DFT results

Task: estimate the DFT-r2SCAN result for orthorhombic chromium monoboride.
Answer: spin moment of Cr 0.60 μB